{"formula": "ordered Sn0.2Si0.2Ge0.6", "sg": "C2/m", "xc": "DFT (PBEsol)", "unit-cell volume (20 atoms) [Å³]": 485.5}
{"formula": "Mg2SiSe4", "sg": "Pnma", "xc": "r²SCAN+rVV10", "unit-cell volume [Å³]": 647.1, "number of atoms in the cell": 28, "volume per atom [Å³]": 23.11}
{"formula": "Cs2ZnSeSO6", "sg": "R-3m", "xc": "MACE-MPA-0 (machine-learned potential)", "unit-cell volume (hexagonal axes) [Å³]": 1208, "number of atoms in the cell": 66, "volume per atom [Å³]": 18.30}
{"formula": "GaSb2", "sg": "Pa-3", "xc": "MACE-MPA-0 (machine-learned potential)", "unit-cell volume (12 atoms) [Å³]": 314.2, "volume per atom [Å³]": 26.19}
{"formula": "Cs7Co4Se8", "sg": "C2/c", "xc": "r²SCAN+rVV10", "unit-cell volume [Å³]": 2558, "number of atoms in the cell": 76}
{"formula": "Cu3Nb2N3S", "sg": "P1", "xc": "r²SCAN+rVV10", "unit-cell volume [Å³]": 859.0, "number of atoms in the cell": 72}
{"formula": "Ni (nickel)", "xc": "r2SCAN meta-GGA", "unit-cell volume [Å³]": 42.03, "number of atoms in the cell": 4, "volume per atom [Å³]": 10.51}
{"formula": "RhPtCoAl3", "sg": "P4mm", "xc": "DFT (PBEsol)", "unit-cell volume (Z = 1) [Å³]": 77.70}
{"formula": "K2CuTaS4", "sg": "Fddd", "xc": "r²SCAN+rVV10", "unit-cell volume [Å³]": 1642, "number of formula units Z": 8, "volume per atom [Å³]": 25.65}
{"formula": "CuMnO4", "sg": "C2/c", "xc": "r2SCAN meta-GGA", "unit-cell volume (24 atoms) [Å³]": 339.4}
{"formula": "Mg8S6TeSe", "sg": "I-42m", "xc": "r²SCAN+rVV10", "unit-cell volume (32 atoms) [Å³]": 768.7}
{"formula": "BaO6BrCl", "sg": "Cc", "xc": "MACE-MPA-0+D3(BJ) (machine-learned potential)", "unit-cell volume (Z = 4) [Å³]": 643.8}
{"formula": "In3Ga3P2Sb4", "sg": "C222", "xc": "DFT (PBEsol)", "unit-cell volume (24 atoms) [Å³]": 680.3}
{"formula": "MgZnGa6", "sg": "Fm-3m", "xc": "r2SCAN meta-GGA", "unit-cell volume [Å³]": 555.2, "number of formula units Z": 4}
{"formula": "Y4Au3Li", "sg": "P4/mmm", "xc": "vdW-DF2", "unit-cell volume (Z = 1) [Å³]": 196.8}
{"formula": "HfZrSeSTe2", "sg": "C2/m", "xc": "rev-vdW-DF2", "unit-cell volume [Å³]": 636.7, "number of formula units Z": 4, "volume per atom [Å³]": 26.53}
{"formula": "VMo2", "sg": "P2_1/m", "xc": "PET-OMAD-S (machine-learned potential)", "unit-cell volume (Z = 2) [Å³]": 87.19, "volume per atom [Å³]": 14.53}
{"formula": "Hg6SeTe5", "sg": "Pmm2", "xc": "PET-MAD-S 1.6 (machine-learned potential)", "unit-cell volume (12 atoms) [Å³]": 414.7, "volume per atom [Å³]": 34.56}
{"formula": "CuRh2Zn", "sg": "I-4m2", "xc": "HSE06 hybrid DFT", "unit-cell volume [Å³]": 106.6, "number of formula units Z": 2, "volume per atom [Å³]": 13.32}
{"formula": "Co3Al4", "sg": "R-3m", "xc": "r2SCAN meta-GGA", "unit-cell volume (hexagonal axes) [Å³]": 266.7, "number of formula units Z": 3}
{"formula": "InAl4Sb4P", "sg": "Cm", "xc": "r2SCAN meta-GGA", "unit-cell volume [Å³]": 567.3, "number of formula units Z": 2, "volume per atom [Å³]": 28.36}
{"formula": "K2Yb2BiAs", "sg": "P4mm", "xc": "r²SCAN+rVV10", "unit-cell volume [Å³]": 213.1, "number of atoms in the cell": 6}
{"formula": "Th3Si4I2", "sg": "P-3m1", "xc": "r²SCAN+rVV10", "unit-cell volume (Z = 1) [Å³]": 236.6}
{"formula": "Sn6Te5S", "sg": "C2/m", "xc": "r²SCAN+rVV10", "unit-cell volume [Å³]": 729.1, "number of formula units Z": 2}